Computed values

r2SCAN+rVV10 predicts that CuC$_{4}$ONH$_{7}$Cl (space group C2/m) has a field gradient Vzz (Cl) of -8.93 ×10²¹ V/m², a field gradient's asymmetry (Cl) of 0.17, a quadrupole coupling size (Cl) of 17.6 MHz and a highest NQR line (Cl) of 8.87 MHz. r2SCAN+rVV10 gives C$_{12}$H$_{12}$ClNO$_{5}$ (space group P2$_{1}$) a field gradient Vzz (N) of -5.35 ×10²¹ V/m², a field gradient's asymmetry (N) of 0.51, a quadrupole coupling size (N) of 2.64 MHz, a highest NQR line (N) of 2.32 MHz, a field gradient Vzz (Cl) of 34.5 ×10²¹ V/m² and a field gradient's asymmetry (Cl) of 0.12. r2SCAN+rVV10 predicts that Nb1 Te3 (space group Cmcm) has a field gradient Vzz (Nb) of 6.44 ×10²¹ V/m², a field gradient's asymmetry (Nb) of 0.08, a quadrupole coupling size (Nb) of 49.9 MHz and a highest NQR line (Nb) of 8.30 MHz. r2SCAN+rVV10 predicts that C$_{16}$H$_{10}$AgClN$_{4}$O$_{6}$ (space group P$\bar{1}$) has a field gradient Vzz (Ag) of 10.8 ×10²¹ V/m², a field gradient's asymmetry (Ag) of 0.22, a field gradient Vzz (Cl) of 0.66 ×10²¹ V/m², a field gradient's asymmetry (Cl) of 0.73, a quadrupole coupling size (Cl) of 1.31 MHz and a highest NQR line (Cl) of 0.709 MHz. r2SCAN+rVV10 gives Bi1 F1 S2 Sr1 (space group P4/nmm) a field gradient Vzz (Sr) of 3.41 ×10²¹ V/m², a field gradient's asymmetry (Sr) of 0.00, a quadrupole coupling size (Sr) of 25.2 MHz, a highest NQR line (Sr) of 4.20 MHz, a field gradient Vzz (Bi) of -62.2 ×10²¹ V/m² and a field gradient's asymmetry (Bi) of 0.00. r2SCAN gives Al1 Ga1 Mg1 (space group Pnma) a field gradient Vzz (Mg) of -0.34 ×10²¹ V/m², a field gradient's asymmetry (Mg) of 0.07, a quadrupole coupling size (Mg) of 1.63 MHz, a highest NQR line (Mg) of 0.488 MHz, a field gradient Vzz (Ga) of -1.35 ×10²¹ V/m² and a field gradient's asymmetry (Ga) of 0.25. r2SCAN predicts that Rh3 Sb4 Sr2 Zn1 (space group P$\bar{4}$m2) has a field gradient Vzz (Sr) of -1.80 ×10²¹ V/m², a field gradient's asymmetry (Sr) of 0.85, a quadrupole coupling size (Sr) of 13.3 MHz, a highest NQR line (Sr) of 2.07 MHz, a field gradient Vzz (Zn) of -1.34 ×10²¹ V/m² and a field gradient's asymmetry (Zn) of 0.00. r2SCAN gives Co1 In2 La6 Ni1 (space group P$\bar{1}$) a field gradient Vzz (Co) of -12.3 ×10²¹ V/m², a field gradient's asymmetry (Co) of 0.03, a quadrupole coupling size (Co) of 125 MHz, a highest NQR line (Co) of 26.8 MHz, a field gradient Vzz (Ni) of 5.22 ×10²¹ V/m² and a field gradient's asymmetry (Ni) of 0.14. r2SCAN gives Ba2 Pt1 Zn7 (space group P$\bar{4}$m2) a field gradient Vzz (Ba) of -3.90 ×10²¹ V/m², a field gradient's asymmetry (Ba) of 0.48, a quadrupole coupling size (Ba) of 22.3 MHz and a highest NQR line (Ba) of 11.5 MHz. r2SCAN+U predicts that O9 Pu3 Rb1 (space group P$\bar{1}$) has a field gradient Vzz (Rb) of 2.70 ×10²¹ V/m², a field gradient's asymmetry (Rb) of 0.26, a quadrupole coupling size (Rb) of 8.70 MHz and a highest NQR line (Rb) of 4.40 MHz. r2SCAN gives Ti2TaGe (space group P4/mmm) a field gradient Vzz (Ti) of -0.58 ×10²¹ V/m², a field gradient's asymmetry (Ti) of 0.00, a quadrupole coupling size (Ti) of 3.47 MHz, a highest NQR line (Ti) of 0.744 MHz, a field gradient Vzz (Ta) of 22.8 ×10²¹ V/m² and a field gradient's asymmetry (Ta) of 0.00. r2SCAN+rVV10 gives Br6 K1 Pb1 Y1 (space group P$\bar{3}$1c) a field gradient Vzz (Y) of -0.044 ×10²¹ V/m², a field gradient's asymmetry (Y) of 0.00, a field gradient Vzz (Br) of -11.1 ×10²¹ V/m², a field gradient's asymmetry (Br) of 0.35, a quadrupole coupling size (Br) of 82.9 MHz and a highest NQR line (Br) of 42.3 MHz. r2SCAN gives Ag3 In1 Zn3 (space group P6$_{3}$/m) a field gradient Vzz (In) of -1.93 ×10²¹ V/m², a field gradient's asymmetry (In) of 0.00, a quadrupole coupling size (In) of 36.1 MHz and a highest NQR line (In) of 6.02 MHz. r2SCAN predicts that Ca4 K2 O16 Si4 U1 (space group P$\bar{1}$) has a field gradient Vzz (K) of -1.96 ×10²¹ V/m², a field gradient's asymmetry (K) of 0.52, a quadrupole coupling size (K) of 2.86 MHz, a highest NQR line (K) of 1.49 MHz, a field gradient Vzz (U) of 78.9 ×10²¹ V/m² and a field gradient's asymmetry (U) of 0.76. r2SCAN gives Pt2 Rh1 Sn2 Y3 Zn1 (space group Amm2) a field gradient Vzz (Rh) of 6.29 ×10²¹ V/m², a field gradient's asymmetry (Rh) of 0.55, a field gradient Vzz (Zn) of 0.50 ×10²¹ V/m², a quadrupole coupling size (Zn) of 1.46 MHz and a highest NQR line (Zn) of 0.438 MHz. r2SCAN+rVV10 predicts that Au1 In1 S2 (space group Ibam) has a field gradient Vzz (In) of -7.40 ×10²¹ V/m², a field gradient's asymmetry (In) of 0.16, a quadrupole coupling size (In) of 138 MHz, a highest NQR line (In) of 23.0 MHz, a field gradient Vzz (S) of -3.47 ×10²¹ V/m² and a field gradient's asymmetry (S) of 0.09. r2SCAN+rVV10 predicts that Au2 Ca2 Sb1 (space group Immm) has a field gradient Vzz (Ca) of 1.94 ×10²¹ V/m², a field gradient's asymmetry (Ca) of 0.08, a quadrupole coupling size (Ca) of 1.91 MHz, a highest NQR line (Ca) of 0.410 MHz, a field gradient Vzz (Sb) of -19.0 ×10²¹ V/m² and a field gradient's asymmetry (Sb) of 0.74. r2SCAN predicts that Ag1 Au1 Ga1 Mn1 (space group P$\bar{4}$m2) has a field gradient Vzz (Mn) of -0.57 ×10²¹ V/m², a field gradient's asymmetry (Mn) of 0.59, a quadrupole coupling size (Mn) of 4.54 MHz, a highest NQR line (Mn) of 1.29 MHz, a field gradient Vzz (Ga) of -1.83 ×10²¹ V/m² and a field gradient's asymmetry (Ga) of 0.10. r2SCAN+rVV10 gives hexagonal antiperovskite Ba3SbN (space group P63/mmc) a field gradient Vzz (Ba) of 6.20 ×10²¹ V/m², a field gradient's asymmetry (Ba) of 0.90, a quadrupole coupling size (Ba) of 35.4 MHz, a highest NQR line (Ba) of 19.9 MHz, a field gradient Vzz (Sb) of 3.55 ×10²¹ V/m² and a field gradient's asymmetry (Sb) of 0.00. r2SCAN gives Mo1 W1 (space group Cmmm) a field gradient Vzz (W) of 4.15 ×10²¹ V/m², a field gradient's asymmetry (W) of 0.64, a field gradient Vzz (Mo) of -1.72 ×10²¹ V/m², a field gradient's asymmetry (Mo) of 0.62, a quadrupole coupling size (Mo) of 0.916 MHz and a highest NQR line (Mo) of 0.258 MHz. r2SCAN predicts that Ba1 In4 Pt2 Rh1 (space group R$\bar{3}$m) has a field gradient Vzz (Ba) of 1.43 ×10²¹ V/m², a field gradient's asymmetry (Ba) of 0.00, a quadrupole coupling size (Ba) of 8.18 MHz, a highest NQR line (Ba) of 4.09 MHz, a field gradient Vzz (Rh) of -0.59 ×10²¹ V/m² and a field gradient's asymmetry (Rh) of 0.00. r2SCAN predicts that Al3 Rh1 Y2 (space group P6$_{3}$/mmc) has a field gradient Vzz (Y) of 3.10 ×10²¹ V/m², a field gradient's asymmetry (Y) of 0.00, a field gradient Vzz (Rh) of 3.02 ×10²¹ V/m², a field gradient's asymmetry (Rh) of 0.00, a field gradient Vzz (Al) of -1.71 ×10²¹ V/m² and a field gradient's asymmetry (Al) of 0.30. r2SCAN predicts that Hf1 Mn4 Ni15 (space group P4/mmm) has a field gradient Vzz (Hf) of -0.08 ×10²¹ V/m², a field gradient's asymmetry (Hf) of 0.00, a quadrupole coupling size (Hf) of 6.31 MHz and a highest NQR line (Hf) of 1.35 MHz. r2SCAN gives As1 S3 Sc6 (space group P2$_{1}$/m) a field gradient Vzz (As) of -6.24 ×10²¹ V/m², a field gradient's asymmetry (As) of 0.88, a quadrupole coupling size (As) of 46.9 MHz and a highest NQR line (As) of 26.4 MHz.